With DFT-r2SCAN, we obtain for the Mn-Ir compound MnIr2 (space group I4/mmm) a magnetic moment of 0.00 μB/atom.
With DFT-r2SCAN, we obtain for HoAgPb (space group P63mc) a resistivity at 300 K (a) of 27 μΩ cm and a resistivity at 300 K (c) of 76 μΩ cm.
Calculations on La7TcCl12 (space group R-3) with DFT-HSE06 yield a sizes of the largest moments within atomic spheres (Tc) of 0.24 μB and a sizes of the largest moments within atomic spheres (La) of 0.17 μB.
Calculations on the Mg-Y-Au-Ga compound MgYAu2Ga2 (space group P-3m1) with PET-OMat-S (machine-learned potential) yield a bulk modulus of 81 GPa.
Calculations on the P6/mmm BaAg5 (0001)/P-3m1 Ba3MgNb2O9 (0001) interface with r2SCAN+rVV10 with HSE06 band edges (remark: this method failed a lab check: a barrier's change between two metals on one substrate) yield an electron barrier of 0.51 eV and a hole barrier of 3.75 eV.
With r2SCAN with HSE06's shift, we obtain for SiO2-P2O5-Al2O3 glass (molar ratio 73.4:15.2:11.4) (remark: a learned potential made the glass) a calculated Tauc gap of 7.460 eV and a refractive index at 633 nm of 1.486.
With r2SCAN+SOC, we obtain for ScSnTe (scandium tin telluride) (space group P4/nmm) a density of states within about 0.2 eV of the Fermi level of 0.463 states/eV per atom.
With DFT-r2SCAN, we obtain for the Sm-Pd-Al compound SmPdAl (space group Pnma) an elastic constant (C44) of 54.6 GPa, an elastic constant (C55) of 25.1 GPa and an elastic constant (C66) of 28.5 GPa.